Bi2GeO5 (space group Pnma) by r2SCAN+rVV10 => volume of the conventional unit cell 445.4 Å³, number of formula units Z 4
MoB2S4 (space group R3m) by r2SCAN+rVV10 => volume of the unit cell (hexagonal axes) 326.3 Å³, number of atoms in the cell 21
Al2S2Se (space group P-3m1) by DFT (LDA) => cell volume V 106.8 Å³, number of formula units Z 1, volume per atom 21.35 Å³
NaLi2H3 (space group P-3m1) by DFT-r2SCAN => unit cell volume 59.70 Å³, number of atoms in the cell 6
MnCoPt (space group P3m1) by DFT-PBEsol => cell volume (3 atoms) 37.98 Å³
ZrSnO4 (space group Cmmm) by HSEsol => unit cell volume 146.3 Å³, number of atoms in the cell 12
body-centered cubic SF6 by HSE06+D3 (remark: doubtful: two programs disagree under rev-vdW-DF2) => unit cell volume 191.9 Å³, number of atoms in the cell 14
Fe3PtNi12 (space group P4/mmm) by r2SCAN+rVV10 => cell volume 175.8 Å³, number of formula units Z 1